formula, symmetry, case, theory, remark, result
Ca2NiAl3, P63/mmc, -, r2SCAN, -, imaginary part of the interband dielectric function at 3 eV 12; imaginary part of the interband dielectric function at 5 eV 5.7
aluminium fluoride, #129, "Ge-on-Al substitution, site 2c at 0.25 0.25 0.09", r2SCAN with HSE06 band edges, -, "zero-phonon line energy E_ZPL for capture of a hole by the defect with charge -1 5.65 eV; Franck-Condon shift dFC for capture of a hole by a center of charge -1 2.36 eV; average phonon energy for hole capture in charge state -1 61 meV; S (Huang–Rhys, lower bound) for h⁺ capture at q = -1 38.5; peak emission energy Eem for hole capture at charge -1 (if radiative) 3.29 eV"
Sr₄P₂IBr, #166, -, r2SCAN+rVV10, -, K/μ 1.57; longitudinal sound velocity 4.00 km s⁻¹; transverse wave speed cT 2.35 km s⁻¹; mean acoustic wave velocity 2.60 km s⁻¹; Debye temperature 242 K; amorphous limit of the lattice thermal conductivity 0.47 W/m·K
Sn3WO6, C2/c, -, r2SCAN+rVV10, -, nearest-neighbour bond length d(W–O) 1.75 angstrom; nearest-neighbour bond length d(Sn–O) 2.11 angstrom
Al₃AcSrO₇, #35, at 300 K, r2SCAN, -, wavenumber below which modes carry 50% of the heat in a polycrystal with 100 nm grains 62 cm⁻¹; wavenumber below which modes carry 90% of the heat in a polycrystal with 100 nm grains 379 cm⁻¹
Cu₁₀LaBa, #47, -, r2SCAN, -, NN Cu–Cu separation 2.48 angstrom; nearest-neighbour bond length d(La–Cu) 2.99 angstrom; nearest-neighbour bond length d(Ba–Cu) 3.08 angstrom
Sn₂NiAuBa, -, "(100)-cut slab, about 9 Å thick (on the ordered crystal's own axes), with Ge for the outermost Sn", PBEsol, -, work function 3.69 eV
Pt₃RuY₂Si₄, #115, -, r2SCAN, -, absorption cross section per unit volume of a small sphere in water from 400 to 700 nm 16 μm²/μm³; absorption cross section per unit volume of a small sphere in water from 700 to 1350 nm 6.7 μm²/μm³
Ag₂Ba₃, #139, -, r2SCAN+rVV10, -, spectral width of the hyperbolic regime 0.00 eV; ⟨ε2^inter⟩ (800–2500 nm) 21
CrNaP₂S₆, #14, -, a test of r2SCAN's magnetic order (no splitting calculated), -, average altermagnetic splitting ⟨ΔE⟩ from HSE06 0.000 eV
Al₂ZnAg₅, #55, -, r2SCAN, -, Ag 4d PDOS at EF (states/eV/Ag atom) 0.039; Zn 3d PDOS at EF (states/eV/Zn atom) 0.005; Al 3p PDOS at EF (states/eV/Al atom) 0.38
TaTi2C, Cmmm, -, r2SCAN, -, heat of formation -0.50 eV/atom
HfZrSn4, Amm2, -, r2SCAN, -, imaginary part of the interband dielectric function at 3 eV 23; imaginary part of the interband dielectric function at 5 eV 13
a-Hf₂₁.₃Zr₇.₂Al₅.₈O₆₅.₇, -, -, r2SCAN+rVV10, a learned potential made the glass, density ρ 7.985 g/cm^3; elastic modulus 158.186 GPa; mean cationic coordination number ⟨CN⟩ 6.261; average bond length 2.083 angstrom; formation energy per atom (E_form) -3.642 eV/atom
MnPtTe, R3m, -0.5% uniaxial strain along [1-100], r2SCAN, -, cell length c 10.96 angstrom; density ρ 9.975 g/cm^3; average nearest-neighbor distance ⟨dNN⟩ 2.722 angstrom; shortest Pt–neighbor distance in the first coordination shell 2.720 angstrom; maximum distance from Pt to its first-shell neighbors 2.746 angstrom
Sm5DyN6, C2/m, -, r2SCAN, -, CBM effective mass 0.15 m_0